Calculated properties

amorphous HfAl2O5, interstitial N, mean over sites by HSE06 (remark: this method missed its lab check; a learned potential made the glass) → +1 → 0 charge transition level above the valence band top, atoms fixed in the relaxed structure of charge state +1 3.85 eV, vertical transition level (+1 → 0), depth below the conduction band minimum 1.92 eV, 0 → +1 charge transition level above the valence band top, atoms fixed in the relaxed structure of charge state 0 0.09 eV, vertical transition level (0 → +1), depth below the conduction band minimum 5.65 eV, 0 → -1 charge transition level above the valence band top, atoms fixed in the relaxed structure of charge state 0 4.40 eV, vertical transition level (0 → -1), depth below the conduction band minimum 1.33 eV
tetragonal Pt₄Ca₂Ge₃As (P-4m2) by r²SCAN → CIE L* 80, colour parameter a* 3, color parameter b* 11, chroma C* 12
BaCaPtAl (R3m) by SevenNet-l3i5 (machine-learned potential) → lowest optical phonon frequency at Γ (imaginary shown as negative) 56.38 cm-1
Li2SnGeS4 (Cm), -1.5% biaxial strain in the (100) plane by r²SCAN → strain energy per atom 2.971 meV/atom, mean in-plane stress σ∥ (positive = tensile) -1.367 GPa
monoclinic CrTl₂O₄ (C2/m) by r²SCAN → mean Bader charge on thallium atoms 0.84 e, mean Bader charge on chromium atoms 2.15 e, mean Bader charge on oxygen atoms -0.96 e
TiAl3-type Pd₃V(101) slab, Pd termination above Pd and V and, on the other side, Pd termination above V by r²SCAN → average surface energy 2.08 J/m2, average isotropic surface stress (positive = tensile) 1.8 N/m
tetragonal Ag₅SrBa₄ (P4/mmm) by r²SCAN → unscreened Drude ħω_p 4.17 eV, lowest principal unscreened plasma frequency 4.01 eV, lowest plasmon frequency 6.74 eV, percentage of solar radiation absorbed by an opaque slab 48 %, daylight transmission at 10 nm thickness 42 %, bandwidth of hyperbolic dispersion 0.00 eV
RbAgCuTaTe4 (Ama2) by r²SCAN → ΔHf -0.55 eV atom⁻¹